Compound & Symmetry & Method & Result \\
\hline
monoclinic FrLuF$_4$ & C2/c & r2SCAN & unit-cell volume (24 atoms) 531.6 Å³; volume per atom 22.15 Å³ \\
monoclinic Sn$_3$Pb$_3$S$_2$Te$_4$ & Pm & PBEsol & unit-cell volume (Z = 1) 357.0 Å³ \\
KBiF6 & R-3, #148 & HSE06 & unit-cell volume (hexagonal axes, Z = 3) 408.5 Å³ \\
orthorhombic La$_2$Ni$_8$PtSi & Immm & HSE06 & unit-cell volume (Z = 2) 347.1 Å³ \\
orthorhombic Bi$_2$Sc$_4$InGaN$_8$ & Cmmm & SevenNet-0 (machine-learned potential) & unit-cell volume 409.9 Å³; number of formula units Z 2 \\
orthorhombic La$_3$Ni$_4$Si$_4$ & Immm & r2SCAN & unit-cell volume (22 atoms) 406.3 Å³; volume per atom 18.47 Å³ \\
tetragonal Co$_5$Al$_4$Pb & P4/mmm & PBEsol & unit-cell volume (10 atoms) 123.6 Å³ \\
triclinic BaCo$_4$N$_2$ & P$\bar{1}$ & r2SCAN & unit-cell volume 301.3 Å³; number of formula units Z 3; volume per atom 14.35 Å³ \\
monoclinic WGeSi & C2/m & PBE & unit-cell volume 174.7 Å³; number of atoms in the cell 12; volume per atom 14.56 Å³ \\
monoclinic PdNiGe$_2$ & P2$_1$/m & LDA & unit-cell volume (Z = 2) 113.4 Å³ \\
rhombohedral CsRbIn$_2$F$_6$ & R3 & r2SCAN & unit-cell volume (hexagonal axes) 603.3 Å³; number of formula units Z 3 \\
BaSr2Nb3O9 & P4/mmm & rev-vdW-DF2 & unit-cell volume 204.2 Å³; number of formula units Z 1 \\
monoclinic YInCu$_2$Te$_4$ & P2/m & HSE06 & unit-cell volume (8 atoms) 227.1 Å³; volume per atom 28.39 Å³ \\
orthorhombic LiTl$_2$MnBr$_5$ & Cmc2$_1$ & r2SCAN+U+rVV10 & unit-cell volume (Z = 4) 1044 Å³ \\
orthorhombic La$_2$NiSn$_3$ & Pmm2 & PET-OMat-S (machine-learned potential) & unit-cell volume (6 atoms) 163.4 Å³; volume per atom 27.23 Å³ \\
Ba2HfTiS6 & P21/c & r2SCAN+rVV10 & unit-cell volume 464.8 Å³; number of formula units Z 2; volume per atom 23.24 Å³ \\
CaAu2Si2 & Fmmm & PBEsol & unit-cell volume (20 atoms) 370.4 Å³ \\
AlGaNb2O8 & Cm & r2SCAN & unit-cell volume 290.9 Å³; number of formula units Z 2; volume per atom 12.12 Å³ \\
trigonal ZrSSe & P3m1 & LDA & unit-cell volume 67.17 Å³; number of atoms in the cell 3 \\
orthorhombic Ta$_{16}$Au$_3$C$_8$Sb$_3$ & Imm2 & r2SCAN & unit-cell volume 906.6 Å³; number of formula units Z 2 \\
cubic In$_3$GaSb$_4$ & P$\bar{4}$3m & LDA & unit-cell volume 257.5 Å³; number of formula units Z 1 \\
CuAu-ordered InGaSb2 & P-4m2 & SevenNet-l3i5 (machine-learned potential) & unit-cell volume 132.4 Å³; number of formula units Z 1; volume per atom 33.11 Å³ \\
Er3Mo2B10 & P2/m & PBE & unit-cell volume (Z = 1) 161.7 Å³ \\
SrGaRuO5 & C2/c & r2SCAN & unit-cell volume 413.4 Å³; number of atoms in the cell 32; volume per atom 12.92 Å³ \\